DFT results

pyrochlore lanthanum hafnate in #227 by B3LYP => unit-cell volume (Z = 8) 1281 Å³
LaSn2Ge2 in P-3m1 by BEEF-vdW => unit-cell volume 139.4 Å³, number of atoms in the cell 5, volume per atom 27.89 Å³
Pb5S2Se2Te in C2/m by r2SCAN meta-GGA => unit-cell volume 589.2 Å³, number of formula units Z 2
V2CSb in #166 by r2SCAN meta-GGA => unit-cell volume (hexagonal axes, 12 atoms) 165.4 Å³